Calculations on tetragonal Y$_{2}$Lu$_{2}$O (P4/mmm, No. 123) with r2SCAN yield a cell volume (Z = 1) of 117.2 Å³.